Computed values

We ran HSE06 hybrid DFT on Te_{I} in BiTeI (space group P21/m) (remark: further charges may be stable) and found that its charge-state transition level (0/-1) referenced to the VBM is 0.17 eV and its charge-state transition level (0/-1) under the CBM is 1.56 eV.
When P_{S} in MoS2 (space group P63/mmc) is calculated with r2SCAN+rVV10 with HSE06 band edges (remark: The perfect crystal gains by a distortion that a defect or a carrier set off in another calculation, so it is probably unstable at 0 K, and these numbers are for the undistorted form), the charge-state transition level (0/-1) referenced to the VBM is 0.22 eV and the charge-state transition level (0/-1) under the CBM is 1.52 eV.
We ran HSE06 hybrid DFT on Nb_{i} in LuNbO4 (space group P2/c) and found that its charge-state transition level (+5/+4) referenced to the VBM is 1.59 eV, its charge-state transition level (+5/+4) under the CBM is 3.38 eV, its charge-state transition level (+4/+3) referenced to the VBM is 2.41 eV, its charge-state transition level (+4/+3) under the CBM is 2.56 eV, its charge-state transition level (+3/+2) referenced to the VBM is 3.10 eV and its charge-state transition level (+3/+2) under the CBM is 1.87 eV.
When N_{O} in cristobalite-type BPO4 (space group I-4) is calculated with r2SCAN with HSE06 band edges, the charge-state transition level (+1/0) referenced to the VBM is 1.63 eV, the charge-state transition level (+1/0) under the CBM is 7.89 eV, the charge-state transition level (0/-1) referenced to the VBM is 3.93 eV and the charge-state transition level (0/-1) under the CBM is 5.58 eV.
When Li_{Mg} in cordierite (Mg2Al4Si5O18) is calculated with DD-RSH-CAM (remark: further charges may be stable), the charge-state transition level (0/-1) referenced to the VBM is 3.04 eV and the charge-state transition level (0/-1) under the CBM is 6.84 eV.
When H_{i} in BaHfF6 (space group Cmme) is calculated with HSE06 hybrid DFT, the charge-state transition level (+1/-1) referenced to the VBM is 6.39 eV and the charge-state transition level (+1/-1) under the CBM is 3.14 eV.
When V_{Mo} in WMo3Se8 (space group P-6m2) (site 2h at 1/3 2/3 0.25) is calculated with r2SCAN+rVV10 with HSE06 band edges (remark: further charges may be stable), the charge-state transition level (0/-1) referenced to the VBM is 0.40 eV, the charge-state transition level (0/-1) under the CBM is 0.98 eV, the charge-state transition level (-1/-2) referenced to the VBM is 0.92 eV and the charge-state transition level (-1/-2) under the CBM is 0.46 eV.
We ran HSE06 hybrid DFT on H_{i} in c-Zr3N4 (space group I-43d) and found that its charge-state transition level (+1/0) referenced to the VBM is 1.56 eV and its charge-state transition level (+1/0) under the CBM is 0.00 eV.
We ran HSE06 hybrid DFT on V_{Se} in defect chalcopyrite ZnGa2Se4 (space group I-4) and found that its charge-state transition level (+2/0) referenced to the VBM is 0.97 eV, its charge-state transition level (+2/0) under the CBM is 1.55 eV, its charge-state transition level (0/-2) referenced to the VBM is 2.18 eV and its charge-state transition level (0/-2) under the CBM is 0.33 eV.
When Zr_{Sr} in SrZr(PO4)2 (space group P-1) is calculated with HSE06 hybrid DFT (remark: further charges may be stable), the charge-state transition level (+2/+1) referenced to the VBM is 4.10 eV, the charge-state transition level (+2/+1) under the CBM is 2.00 eV and the charge-state transition level (+1/0) referenced to the VBM is 5.44 eV.
We ran r2SCAN with HSE06 band edges on Al on C's site in 21R-SiC (space group R3m) (site 3a at 0 0 0.27) (remark: further charges may be stable) and found that its charge-state transition level (+3/+2) referenced to the VBM is 0.85 eV, its charge-state transition level (+3/+2) under the CBM is 1.89 eV, its charge-state transition level (+2/+1) referenced to the VBM is 0.86 eV, its charge-state transition level (+2/+1) under the CBM is 1.87 eV, its charge-state transition level (+1/0) referenced to the VBM is 1.50 eV and its charge-state transition level (+1/0) under the CBM is 1.24 eV.
When F on O's site in Ga2Si2O7 (space group P21/c) (site 4e at 0.3 0.51 0.15) is calculated with HSE06 hybrid DFT, the charge-state transition level (+1/-1) referenced to the VBM is 4.94 eV and the charge-state transition level (+1/-1) under the CBM is 0.89 eV.
We ran r2SCAN meta-GGA on an Y_{Hf}-F_{O} pair in monoclinic HfO2 (space group P21/c) (remark: at or just beyond a band edge in HSE06) and found that its charge-state transition level (-1/-2) referenced to the VBM is 4.93 eV.
When V_{Cu} in Cu2GaAlSe4 (space group I-42m) is calculated with r2SCAN with HSE06 band edges, the charge-state transition level (0/-1) referenced to the VBM is 0.08 eV and the charge-state transition level (0/-1) under the CBM is 1.29 eV.
When Mg_{Sc} in thortveitite-type Sc2Si2O7 is calculated with DD-RSH-CAM (remark: further charges may be stable), the charge-state transition level (0/-1) referenced to the VBM is 2.30 eV and the charge-state transition level (0/-1) under the CBM is 6.41 eV.
When Te_{As} in InAs is calculated with r2SCAN+rVV10 with HSE06 band edges, the charge-state transition level (+1/0) referenced to the VBM is 0.42 eV and the charge-state transition level (+1/0) under the CBM is 0.00 eV.
When interstitial Be in MgBeSe2 (space group I-42d) is calculated with DD-RSH-CAM, the charge-state transition level (+2/0) referenced to the VBM is 2.99 eV and the charge-state transition level (+2/0) under the CBM is 1.29 eV.
When Sb_{Bi} in orthorhombic BiSbSe3 (space group Pnma) is calculated with HSE06 hybrid DFT (remark: further charges may be stable), the charge-state transition level (+2/0) referenced to the VBM is 0.35 eV and the charge-state transition level (+2/0) under the CBM is 0.99 eV.
We ran HSE06 hybrid DFT on H_{i} in MgHgCd2Se4 (space group I-42m) and found that its charge-state transition level (+1/0) referenced to the VBM is 1.59 eV and its charge-state transition level (+1/0) under the CBM is 0.01 eV.
We ran r2SCAN with HSE06 band edges on interstitial H in Mg2SnGeN4 (space group Pmn21) and found that its charge-state transition level (+1/0) referenced to the VBM is 2.70 eV and its charge-state transition level (+1/0) under the CBM is 0.03 eV.
We ran HSE06 hybrid DFT on vanadium incorporated on the Cd sublattice in Cd4Te3Se (space group P-43m) and found that its charge-state transition level (+1/0) referenced to the VBM is 0.62 eV and its charge-state transition level (+1/0) under the CBM is 0.82 eV.
When Cl_{O} in SrZr6O2F22 (space group P63mc) (site 2b at 1/3 2/3 0.35) is calculated with DD-RSH-CAM (remark: The perfect crystal gains by a distortion that a defect or a carrier set off in another calculation, so it is probably unstable at 0 K, and these numbers are for the undistorted form), the charge-state transition level (+1/0) referenced to the VBM is 7.80 eV, the charge-state transition level (+1/0) under the CBM is 1.45 eV, the charge-state transition level (0/-1) referenced to the VBM is 8.30 eV and the charge-state transition level (0/-1) under the CBM is 0.95 eV.
We ran HSE06 hybrid DFT on Cl on S's site in AgTaS3 (space group Cmcm) (site 4c at 0 0.9 0.25) and found that its charge-state transition level (+1/0) referenced to the VBM is 0.36 eV and its charge-state transition level (+1/0) under the CBM is 0.03 eV.
When F_{Se} in Ag2CdSiSe3S (space group Cm) (site 2a at 0.67 0 0.24) is calculated with r2SCAN+rVV10 with HSE06 band edges (remark: further charges may be stable), the charge-state transition level (+1/-1) referenced to the VBM is 1.46 eV and the charge-state transition level (+1/-1) under the CBM is 0.05 eV.
We ran HSE06 hybrid DFT on Sb_{Ge} in CaGe(BO3)2 (space group R-3) and found that its charge-state transition level (+1/-1) referenced to the VBM is 4.48 eV and its charge-state transition level (+1/-1) under the CBM is 2.22 eV.
When B on Si's site next to C on N's site in beta-Si3N4 (space group P63/m) is calculated with HSE06 hybrid DFT, the charge-state transition level (-1/-2) referenced to the VBM is 3.12 eV and the charge-state transition level (-1/-2) under the CBM is 2.65 eV.
When interstitial Li in Li2O (space group Fm-3m) is calculated with DD-RSH-CAM, the charge-state transition level (+1/0) referenced to the VBM is 8.98 eV and the charge-state transition level (+1/0) under the CBM is 0.14 eV.
We ran r2SCAN+rVV10 with HSE06 band edges on In_{Cd} in HgCdTe2 (space group P3m1) and found that its charge-state transition level (+1/0) referenced to the VBM is 0.61 eV and its charge-state transition level (+1/0) under the CBM is 0.00 eV.
We ran DD-RSH-CAM on Zr on Sc's site in CuScSb2S5 (space group Cmc21) and found that its charge-state transition level (+1/0) referenced to the VBM is 1.67 eV and its charge-state transition level (+1/0) under the CBM is 0.01 eV.
When C on O's site in KNa2P3O9 (space group P-1) (site 2i at 0.15 0.87 0.35) is calculated with HSE06 hybrid DFT, the charge-state transition level (+2/+1) referenced to the VBM is 1.07 eV, the charge-state transition level (+2/+1) under the CBM is 6.09 eV, the charge-state transition level (-1/-2) referenced to the VBM is 5.30 eV and the charge-state transition level (-1/-2) under the CBM is 1.86 eV.
We ran DD-RSH-CAM on K_{Ba} in fresnoite (Ba2TiSi2O8) (remark: further charges may be stable) and found that its charge-state transition level (0/-1) referenced to the VBM is 2.26 eV and its charge-state transition level (0/-1) under the CBM is 6.14 eV.
When C_{P} in YZnPO (space group R-3m) is calculated with HSE06 hybrid DFT, the charge-state transition level (0/-1) referenced to the VBM is 0.02 eV and the charge-state transition level (0/-1) under the CBM is 2.02 eV.